Crystal  Space group  Case  Theory  Remark  Result  expt.
Ir2CuGa intermetallic  #225  -  PBEsol  -  average DOS within approximately ±0.2 eV of the Fermi level 0.999 states/eV per atom; Fermi velocity averaged over the Fermi surface 3.721 10⁵ m/s; Voigt–Reuss–Hill shear modulus 97.10 GPa; VRH-averaged elastic modulus E 258.9 GPa; c11 332.2 GPa; c12 222.3 GPa  -
indium gallium phosphide (In5GaP6)  #115  -  PET-MAD-S 1.6 (machine-learned potential)  -  bulk modulus B 66 GPa  -
SrSi2O5  #64  p-type conduction  HSE06 with spin–orbit coupling  -  thermoelectric power at 900 K and a carrier density of 1e+18 cm⁻³ 767 uV/K; thermoelectric power at 900 K and a carrier density of 1e+19 cm⁻³ 569 uV/K; thermoelectric power at 900 K and a carrier density of 1e+20 cm⁻³ 371 uV/K; thermoelectric power at 900 K and a carrier density of 1e+21 cm⁻³ 181 uV/K  -
Ba2Sc2O5  Ima2  at 300 K  r2SCAN  -  third-order anharmonic force in classically sampled thermal configurations as a percent of the harmonic force 16; % of heat-carrying phonon scattering from 4ph processes 9; percentage contribution of tunneling to thermal conductivity 14  -
Ba2AuZn6Ga intermetallic  #12  -  r2SCAN  -  spectral width of the hyperbolic regime 0.00 eV; average interband contribution to Im(ε) in the 800–2500 nm range 41  -
zinc blende CdSe  #216  -  QSGW  -  calculated bandgap energy 2.14 eV  band gap = 1.7 eV (sphalerite, 300 K, direct)
Mg3Au2Ag3 intermetallic  #189  -  OFR2  -  average DOS within approximately ±0.2 eV of the Fermi level 0.299 states/eV per atom  -
Na6Si3OS8  #14  -  B3LYP  -  ΔEf -1.37 eV per atom  -
D019 Ti3Al (0001) on a cubic Si (111) substrate  -  -  r2SCAN+rVV10  -  shortest interfacial contact distance 2.46 angstrom; interface dipole -0.294 eV  -
non-crystalline Si0.89La0.11OxNy (N/(N+O) = 0.21)  -  -  r2SCAN+rVV10  a learned potential made the glass  specific mass 2.98 g/cm3  -
SiO(SO4)  P212121  -  HSE06  -  smallest HSE06 direct gap between the first and second conduction bands near the band edge (up to 5 eV) 1.10 eV  -
Hf2FeIr3 intermetallic  #65  -  AM05  doubtful: it includes the strain energy of another functional's geometry  ΔEf -0.68 eV per atom  -
Pbam Bi2Al4O9(001) on I4mm Pb2ZrTiO6(110) [perovskite (100)]  -  -  r2SCAN+rVV10  -  separation work 1.01 J/m2; shortest interfacial contact distance 2.11 angstrom; interface dipole -0.06 eV  -
tantalum vanadium germanide (TaVGe)  #129  -  optB88-vdW  -  V/N 15.5 Å³/atom  -
RbNaTlBi intermetallic  -  (11-20)-oriented film, about 11 Å thick (on the ordered crystal's own axes), with K for the outermost Na  HSE06  -  calculated lowest direct band-gap energy E_dir 1.120 eV  -
Co3Ni2Ir6 intermetallic  #2  -  r2SCAN  -  Drude plasma energy ħΩ_p 2.61 eV; root-mean-square Fermi velocity 1.94 ×10⁵ m/s; ρ·λ 15.7 ×10⁻¹⁶ Ω m²; min. plasma freq. 2.37 eV; largest principal plasma frequency 2.80 eV; ρλ along the most favorable axis 14.0 ×10⁻¹⁶ Ω m²  -
scandium cobalt antimonide (Sc5Co2Sb)  #140  -  r2SCAN  -  average local spin moment of cobalt inside atom-centered spheres 0.98 μ_B  -
lanthanum nickel germanide (LaNi3Ge2)  #194  (10-12) slab, no spin  r2SCAN  -  surface energy per unit area 1.49 J/m2  -
cobalt manganese nitride (CoMn2N3)  #44  -  r2SCAN  -  net magnetization 0.67 Bohr magnetons per atom  -
ZnSc2O4 spinel  -  vacancy on the Sc sublattice (V_Sc), in the growth that favours it most  r2SCAN with HSE06 band edges  -  defect formation enthalpy with the Fermi energy at midgap 2.54 eV  -
vanadium tungsten germanide (VW4Ge3)  #140  +1.5% biaxial strain in the (001) plane  r2SCAN  -  V/N 15.0 Å³/atom  -
C7H15ClN2O  #4  -  r2SCAN with spin–orbit coupling  -  spin splitting of the valence band 2 meV; CB spin splitting 1 meV  -
SrGa5 intermetallic  #191  (11-20) slab, 11.4 Å film  HSE06  -  vacuum work function 3.31 eV  -
Li2UZr2S6  C2/m  -  r2SCAN  -  calculated bandgap energy 0.00 eV  -